## Zn3In [R-3m, #166]
GAM results
remark: doubtful: it relaxed to a cell whose proportions differ from the given one's by over 8%
volume of the conventional unit cell (hexagonal axes): 226.7 Å³
number of atoms in the cell: 12
volume per atom: 18.89 Å³

## Co4Ni2Pt3 [C2/m, #12]
PET-OMat-S (machine-learned potential) results
unit cell volume: 229.9 Å³
number of atoms in the cell: 18

## anatase titanium dioxide [I4_1/amd, #141]
CHGNet 0.3.0 (machine-learned potential) results
cell volume V: 140.6 Å³
number of atoms in the cell: 12

## Zn6SSe3Te2 [P3m1]
PET-OMat-S (machine-learned potential) results
unit cell volume (12 atoms): 299.8 Å³

## Mo4W2Si3 [C2]
AM05 results
volume of the conventional unit cell (18 atoms): 310.2 Å³
volume per atom: 17.23 Å³

## MgIn2SiO6 [R3, #146]
DFT-r2SCAN results
cell volume (hexagonal axes, Z = 3): 311.7 Å³
volume per atom: 10.39 Å³

## ZrTa2C [P4/nmm, #129]
DFT-r2SCAN results
conventional cell volume: 127.2 Å³
number of atoms in the cell: 8

## Ti4Co5Ni [P4/mmm, #123]
MACE-MPA-0 (machine-learned potential) results
volume of the unit cell (10 atoms): 127.3 Å³